When Br1 Cl1 Gd1 in P6_3mc is calculated with r²SCAN+rVV10, the formation energy per atom is -2.19 eV per atom.

We ran r²SCAN on Au1 O4 Pd2 in I4_1/a and found that its imaginary part of the interband dielectric function at 0.5 eV is 15, its imaginary part of the interband dielectric function at 0.75 eV is 12, its imaginary part of the interband dielectric function at 1 eV is 7.5, its imaginary part of the interband dielectric function at 1.25 eV is 3.5, its imaginary part of the interband dielectric function at 1.5 eV is 6.1 and its imaginary part of the interband dielectric function at 2 eV is 9.3.

When a V_P center in Na1 P15 in P-1 (lattice site 2i, frac. coords [0.11, 0.91, 0.35]) is calculated with DD-RSH-CAM (remark: further charges may be stable), the charge-state transition level (1+/0) referenced to the VBM is 1.53 eV, the charge-state transition level (1+/0) under the CBM is 0.66 eV, the charge-state transition level (0/1-) referenced to the VBM is 1.62 eV and the charge-state transition level (0/1-) under the CBM is 0.57 eV.

When CuZnV2O6 in P-1 is calculated with r²SCAN+U, the calculated density is 5.09 g/cm³ and the energy above the convex hull of competing phases is 25 meV atom⁻¹.